First-principles data

| crystal | space group | functional | orbital contribution μ_L to the moment of the most magnetic atom in r²SCAN [μB] |
|---|---|---|---|
| Fe6 Ge2 Mn2 Re1 Sc1 | P3m1, trigonal | r2SCAN with spin-orbit coupling in second variation | 0.020 |
| Fe1 Ta1 | R-3m, rhombohedral | r2SCAN with spin-orbit coupling in second variation | 0.035 |